First-principles data

## AgMnS2 in C2/m
DFT-r2SCAN results
d ln M/d ln V: 0.15
bulk modulus −V(∂P/∂V): 38.0 GPa

## Y4Bi2S9 in P-3c1
r²SCAN+rVV10 results
effective hole mass parallel to the ab plane: 0.83 m_e
hole mass parallel to the c-axis: 0.64 m_e

## β-TaNO, [001]–[010] shear strain: +1.5%
r²SCAN+rVV10 results
calculated band gap: 2.3 eV
measured: unstrained TaNO (P21/c): band gap 2.5 eV

## Cr0.062Zr0.938O2 in P2_1/c, randomly mixed alloy
DFT-r2SCAN results
formation enthalpy: -3.6 eV/atom

## Fe3CoPd2 in P2/m
PET-OMat-S (machine-learned potential) results
formation enthalpy: 0.0 eV/atom

## BaLaCuO2(BO3) in P4bm
DFT-r2SCAN results
electron DOS mass mde: 1.8 m_e
NC (300 K): 6.2e+19 per cm³
splitting between the lowest CB and the next like-spin CB: 3.66 eV
effective hole mass: 0.62 m_e
valence band DOS mass: 2.3 m_e
hole effective density of states (Nv) at 300 K: 9e+19 per cm³

## TaBr4F6 in P2_1/c
r²SCAN+rVV10 results
tantalum 5d occupation number per atom: 2.0
centre of gravity of the occupied Ta 5d states with respect to the top of the valence band: -5.26 eV
bromine 4p occupation number per atom: 4.7
centre of gravity of the occupied Br 4p states with respect to the top of the valence band: -2.44 eV
fluorine 2p occupation number per atom: 5.5
centre of gravity of the occupied F 2p states with respect to the top of the valence band: -3.78 eV

## Y2W3Si4 in P2_1/c
DFT-r2SCAN results
C44: 106 GPa
C55: 107 GPa
C66: 130 GPa
C15: 0.6 GPa
C25: -12.6 GPa
C35: 14.1 GPa